First-principles data

At the r²SCAN+rVV10 level, monoclinic CrCuCsTeSe₂ (space group P2₁/m, monoclinic) shows a magnitude of the Cr spin magnetic moment with spin-orbit coupling of 2.87 μ_B and a net spin magnetic moment including spin–orbit interaction of 2.71 μB per formula unit.
At the DFT (r2SCAN) level, orthorhombic Pt₃Ni₃Mn₂ (space group Pmmm, orthorhombic) shows a magnitude of the Mn spin magnetic moment with spin-orbit coupling of 3.80 μ_B, a magnitude of the Ni spin magnetic moment with spin-orbit coupling of 0.81 μ_B, a magnitude of the Pt spin magnetic moment with spin-orbit coupling of 0.29 μ_B and a net spin magnetic moment including spin–orbit interaction of 10.65 μB per formula unit.
According to DFT (r2SCAN), monoclinic IrCa₂SrO₆ (space group P2₁/c, monoclinic) has a magnitude of the Ir spin magnetic moment with spin-orbit coupling of 1.11 μ_B and a magnitude of the O spin magnetic moment with spin-orbit coupling of 0.15 μ_B.
At the DFT (r2SCAN) level, rhombohedral Ba₂GeIr₃O₁₂ (space group R3̄m, rhombohedral) shows a magnitude of the Ir spin magnetic moment with spin-orbit coupling of 0.59 μ_B.